Computed values

Mg2In2Se5 (P-3m1), Se on In's site, in the growth that favours it most | r2SCAN+rVV10 with HSE06 band edges | formation energy E_f of the defect with charge +1 for a Fermi level at the top of the valence band: 1.21 eV | formation energy E_f of the defect with charge 0 for a Fermi level at the top of the valence band: 1.47 eV | formation energy E_f of the defect with charge -1 for a Fermi level at the top of the valence band: 2.36 eV | formation energy E_f of the defect with charge -2 for a Fermi level at the top of the valence band: 4.02 eV | formation energy E_f of the defect with charge -3 for a Fermi level at the top of the valence band: 5.61 eV
TiAs2O6F2 (P-3) | HSE06+D3 | calculated density: 3.512 g/cm3 | average nearest-neighbor distance ⟨dNN⟩: 1.694 Å | lattice parameter along the a axis: 5.201 Å | unit-cell edge length c: 6.695 Å | average of the 4 shortest interatomic distances from the As site: 1.672 Å
NiZr2Te4 (P-3m1) | r2SCAN+rVV10 | sliding barrier ΔE_slide: 3.21 meV/Å^2 | interlayer sliding barrier (at the harder gap if there are two): 3.21 meV/Å^2
ZnSeO3·H2O (P21/c) | r2SCAN and r2SCAN+rVV10 | ε(0): 7.0